{"compound": "alpha-quartz SiO2", "space_group": "P3221", "system": "C on O's site next to F on O's site", "method": "r²SCAN", "remark": "C_O–F_O(0) has rearranged away from the named sites", "E_bind (positive if bound) for C_O⁻¹ + F_O⁺¹ → (C_O-F_O)⁰ [eV]": 4.16}
{"compound": "Cu3Al", "space_group": "Pmmn", "method": "r²SCAN", "compression modulus [GPa]": 152}
{"compound": "MoP2 (010) grown on ScTaO4 (010), fit 2", "method": "r2SCAN+rVV10", "remark": "this method failed a lab check: work of separation", "work of separation [J/m^2]": 0.426}
{"compound": "Br6 Hg2 Na1 Rb1", "space_group": "R-3", "method": "HSE12s+SOC", "remark": "doubtful", "hole eff. mass (directional harmonic avg.) [m0]": 1.352}
{"compound": "ZnInGa5", "space_group": "P4/mmm", "method": "r²SCAN", "interband imaginary permittivity ε″ at 3 eV": 6.9, "interband imaginary permittivity ε″ at 5 eV": 1.4}
{"compound": "Se2 Te1 Y2", "space_group": "Immm", "method": "HSE06+D3", "mean atomic volume [A^3/atom]": 30.2}
{"compound": "C5 Mo2 Si2 Ti1", "space_group": "R3m", "method": "PBEsol", "mean atomic volume [A^3/atom]": 11.6}
{"compound": "Au4 Sn4 Zr3", "space_group": "Immm", "method": "r²SCAN", "remark": "the magnetic order is undecided", "maximum local magnetic moment [Bohr magnetons]": 0.11, "magnetisation μ0M [T]": 0.02, "unsigned degree of spin polarisation at EF [%]": 23, "ferromagnetic stabilization energy relative to the lowest competing magnetic order [meV per magnetic atom]": 0.0}